DFT results

CuPt-ordered InGaSb2 (R3m) by DFT (PBEsol) → cell volume V (hexagonal axes) 378.9 Å³, number of atoms in the cell 12
Sr3Sc2O5Cl2 (I4/mmm) by r²SCAN+rVV10 → unit cell volume 393.6 Å³, number of atoms in the cell 24, volume per atom 16.40 Å³
Ni$_{6}$Co$_{2}$Ti$_{3}$Sc (#8) by DFT (r2SCAN) (remark: doubtful: a missing or small moment may come from starting with too little spin, or none) → conventional cell volume 298.6 Å³, number of atoms in the cell 24
Sn$_{2}$CaO$_{5}$ (#15) by rigid-ion Morse (force field) → volume of the unit cell 455.2 Å³, number of formula units Z 4, volume per atom 14.23 Å³
Ir3Pt (P4/mmm) by PET-MAD-S 1.6 (machine-learned potential) → unit cell volume 58.02 Å³, number of atoms in the cell 4
α-AlNaO$_{2}$ by DFT (r2SCAN) → cell volume V (hexagonal axes, Z = 3) 112.2 Å³, volume per atom 9.350 Å³
Na$_{6}$SbBi (#187) by DFT (PBEsol) → volume of the conventional unit cell 236.6 Å³, number of formula units Z 1
Ni$_{3}$CoTi$_{4}$ (#38) by r²SCAN+rVV10 → unit cell volume 211.0 Å³, number of atoms in the cell 16, volume per atom 13.19 Å³
layered perovskite RuSr$_{2}$O$_{4}$ by r²SCAN+rVV10 → volume of the unit cell 189.4 Å³, number of atoms in the cell 14
Ba$_{2}$H$_{2}$BrCl (#99) by DFT (r2SCAN) → cell volume (6 atoms) 146.9 Å³
Nb$_{5}$Sc$_{5}$Si$_{8}$ (#2) by DFT (PBE) → volume of the unit cell (18 atoms) 309.1 Å³
NbMo2CrN4 (P-3m1) by DFT (PBE) → unit-cell volume 79.49 Å³, number of atoms in the cell 8, volume per atom 9.936 Å³